Calculated properties

Nb4AlC3 MAX phase by HSE06+SOC → thermopower S (undoped, a direction, 300 K) -12 μV K⁻¹, thermopower S (undoped, a direction, 600 K) -24 μV K⁻¹, thermopower S (undoped, a direction, 900 K) -34 μV K⁻¹
bulk Janus 3R-MoSeS by r2SCAN+SOC (remark: The undoped crystal's own electrons and holes change the coefficient by 10 μV/K or more up to 10¹⁸ per cm³ at 900 K, and the second set's often at heavier doping and lower temperature too. Those values hang on the gap, and on giving electrons and holes the same relaxation time. r2SCAN usually makes a gap too narrow. HSE06 gives these bands a gap of 1.33 eV) → S (undoped, 600 K) -105 μV K⁻¹, S (undoped, 900 K) -57 μV K⁻¹